Computed values

KNaPH in P3m1 / r2SCAN+D3(BJ)-ATM / cell volume V (Z = 1) 89.64 Å³
W₂Ta in Cmmm / HSEsol / cell volume V (Z = 4) 193.2 Å³ / volume per atom 16.10 Å³
Sb2Ga2STeSe4 in Cm / rev-vdW-DF2 / conventional cell volume 513.3 Å³ / number of formula units Z 2 / volume per atom 25.66 Å³
CoPtPdSi₃ in P4mm / PBEsol / conventional cell volume (Z = 1) 76.75 Å³ / volume per atom 12.79 Å³
In₂Al₅Sb₄As₃ in R3m / PBEsol / unit cell volume (hexagonal axes) 1172 Å³ / number of formula units Z 3
GaAl₂BAs₄ in R3m / PBEsol / unit cell volume (hexagonal axes, 24 atoms) 491.3 Å³
Ru3PtGeSi3 in P4mm / MACE-MPA-0 (machine-learned potential) / cell volume (Z = 1) 106.7 Å³
NbCrP in Pnma / PBEsol / unit cell volume 158.5 Å³ / number of formula units Z 4 / volume per atom 13.21 Å³
Tl2Hg3S4 in C2/c / AM05 / cell volume V (36 atoms) 973.1 Å³
Au3BiS4 in I-42m / r2SCAN (remark: doubtful: two programs disagree under PBEsol) / unit cell volume (Z = 2) 389.2 Å³
SiSn in R-3m / MACE-MPA-0 (machine-learned potential) / volume of the conventional unit cell (hexagonal axes) 324.7 Å³ / number of formula units Z 6
Ga₂Al₃Sb₄As in R3m / PET-OMAD-S (machine-learned potential) / volume of the unit cell (hexagonal axes) 827.7 Å³ / number of formula units Z 3
LiSr₂NTe in P4/mmm / PBEsol / volume of the unit cell (5 atoms) 115.2 Å³
Sr₄Dy₄AgCu₂AuTe₆Se₆ in Pm / r2SCAN+rVV10 / unit cell volume 653.5 Å³ / number of atoms in the cell 24
potassium tetrasilicate wadeite / SCAN / volume of the conventional unit cell 359.1 Å³ / number of atoms in the cell 30
YIr₃B₂ in P6/mmm / r2SCAN / volume of the conventional unit cell 80.16 Å³ / number of atoms in the cell 6
In₂CdF₄ in I4/mmm / optB88-vdW / volume of the conventional unit cell (Z = 2) 242.1 Å³
AgS₂TaO₇ in Cmcm / HSE06+D3 / unit-cell volume 626.2 Å³ / number of formula units Z 4
HfZr₂S in P4₂/n / r2SCAN / unit-cell volume 609.6 Å³ / number of atoms in the cell 32
aluminium arsenate in I-4 / r2SCAN / unit cell volume 195.6 Å³ / number of atoms in the cell 12
K2Mg5Pb3 in I4/mmm / r2SCAN / volume of the conventional unit cell 595.8 Å³ / number of formula units Z 2 / volume per atom 29.79 Å³
U₅Si₄ in C2/m / r2SCAN / conventional cell volume 673.2 Å³ / number of atoms in the cell 36
Sr₂(SeO₄)F₂ in C2/c / r2SCAN / unit cell volume 522.4 Å³ / number of formula units Z 4
NaAuS in P6₃/mmc / r2SCAN / unit cell volume (6 atoms) 125.3 Å³